Calculated properties

formula  space group  method  result
monoclinic Pu<sub>2</sub>Rb<sub>3</sub>Br<sub>8</sub>  C2/m  r²SCAN+U  cell volume V (Z = 2) 1154 Å³; volume per atom 44.39 Å³
orthorhombic PdAg<sub>2</sub>O<sub>2</sub>  Immm  AM05  unit cell volume 133.7 Å³; number of atoms in the cell 10